First-principles data

With LAK, we obtain for CaSbO3 (R-3) a volume of the unit cell (hexagonal axes, Z = 6) of 417.7 Å³. Calculations on yttrium scandium iridium telluride (Y3Sc3IrTe2) (P-62m) with r²SCAN yield a conventional cell volume of 221.2 Å³ and a number of formula units Z of 1. Calculations on GaNbO4 (F-43m) with MACE-MPA-0 (machine-learned potential) yield a unit cell volume (Z = 4) of 624.7 Å³ and a volume per atom of 26.03 Å³. With GGA-PBEsol, we obtain for zinc indium manganese sulfide (Zn2In3MnS8) (R-3m) a unit cell volume (hexagonal axes) of 851.0 Å³ and a number of formula units Z of 3. Calculations on cerium nickel antimonide (CeNi2Sb2) (P4/nmm) with GGA-PBE yield a volume of the unit cell (Z = 2) of 200.5 Å³. Calculations on calcium manganese sulfide (CaMnS2) (R3m) with GGA-PBEsol (remark: not the ground state) yield a conventional cell volume (hexagonal axes) of 301.8 Å³, a number of formula units Z of 3 and a volume per atom of 25.15 Å³. With MS1, we obtain for PNO (P32) a cell volume (9 atoms) of 101.7 Å³. Calculations on Mg2ScSn intermetallic (P4/mmm) with BEEF-vdW yield a unit cell volume of 88.17 Å³ and a number of formula units Z of 1. Calculations on yttrium nickel borocarbide (I4/mmm) with r²SCAN yield a unit cell volume (12 atoms) of 128.9 Å³. Calculations on Rb (Im-3m) with AM05 yield a unit cell volume of 181.8 Å³, a number of atoms in the cell of 2 and a volume per atom of 90.90 Å³. Calculations on Ta4Mo intermetallic (R-3m) with EAM (force field) yield a unit-cell volume (hexagonal axes, Z = 3) of 262.1 Å³ and a volume per atom of 17.47 Å³. Calculations on Ga5Al3P8 (Amm2) with SOGGA yield a cell volume V of 641.6 Å³ and a number of formula units Z of 2. With PET-OMat-S (machine-learned potential), we obtain for LiScAuSn intermetallic (F-43m) a conventional cell volume of 301.8 Å³, a number of atoms in the cell of 16 and a volume per atom of 18.86 Å³. With SevenNet-0 (machine-learned potential), we obtain for Hf3ZrO8 (P1) a cell volume (12 atoms) of 141.3 Å³. Calculations on zinc-blende gallium(III) antimonide with r²SCAN yield a volume of the conventional unit cell of 230.7 Å³ and a number of formula units Z of 4. Calculations on niobium nickel silicide (NbNi2Si2) (I4/mmm) with GGA-PBEsol yield a unit-cell volume of 126.6 Å³ and a number of atoms in the cell of 10. With r²SCAN, we obtain for lanthanum zinc antimonide (LaZnSb2) (P4/nmm) a volume of the unit cell of 213.2 Å³ and a number of atoms in the cell of 8. With r2SCAN+U, we obtain for lithium manganese iron fluoride (LiMnFeF6) (R3) a unit cell volume (hexagonal axes) of 325.1 Å³, a number of atoms in the cell of 27 and a volume per atom of 12.04 Å³. With r²SCAN, we obtain for CaSn2Bi2 intermetallic (R-3m) a unit-cell volume (hexagonal axes, Z = 3) of 489.3 Å³. Calculations on Hf4RhGa intermetallic (P4/mmm) with GGA-PBEsol yield a volume of the conventional unit cell (6 atoms) of 112.3 Å³. Calculations on gadolinium ruthenium boride (GdRu2B2) (Fddd) with r²SCAN yield a cell volume (40 atoms) of 577.5 Å³ and a volume per atom of 14.44 Å³. With GGA-PBEsol, we obtain for In2Au4AsBi (I4/mmm) a unit cell volume of 354.8 Å³ and a number of formula units Z of 2. Calculations on Al2PAs (P-4m2) with GGA-PBEsol yield a unit cell volume of 86.39 Å³, a number of formula units Z of 1 and a volume per atom of 21.60 Å³. Calculations on zinc gallium oxide (Zn3Ga2O6) (R3m) with r²SCAN yield a unit cell volume (hexagonal axes) of 364.7 Å³ and a number of atoms in the cell of 33. Calculations on gallium aluminum arsenide (GaAl5As6) (Pmm2) with PET-OMat-S (machine-learned potential) yield a unit-cell volume of 283.1 Å³, a number of atoms in the cell of 12 and a volume per atom of 23.59 Å³. With r²SCAN, we obtain for bismuth indium sulfide (BiInS2) (R-3m) a unit cell volume (hexagonal axes, 12 atoms) of 315.0 Å³. Calculations on RhNi2Mg3 intermetallic (P4/mmm) with r²SCAN yield a unit-cell volume (6 atoms) of 84.38 Å³ and a volume per atom of 14.06 Å³. With optB88-vdW, we obtain for indium selenide (In3Se4) (C2/m) a unit cell volume of 366.1 Å³ and a number of formula units Z of 2. With r2SCAN+rVV10, we obtain for potassium platinum antimonide (K2PtSb2) (Cmcm) a cell volume (Z = 4) of 637.2 Å³. Calculations on Ag2ZnSnS4 (I-4) with r²SCAN yield a unit cell volume of 367.7 Å³, a number of formula units Z of 2 and a volume per atom of 22.98 Å³. Calculations on vanadium iron silicide (V6FeSi) (Pm-3) with r²SCAN yield a unit cell volume (8 atoms) of 100.8 Å³. With GGA-PBEsol, we obtain for rock-salt lanthanum monophosphide (Fm-3m) a unit-cell volume of 214.0 Å³ and a number of formula units Z of 4.